rhombohedral lead hafnium oxide (PbHfO3) (R3c)
functional: r²SCAN with spin-orbit coupling
α_R (VBM, r2SCAN): 0.35 eV Å
r2SCAN VBM valley splitting: 0.000 meV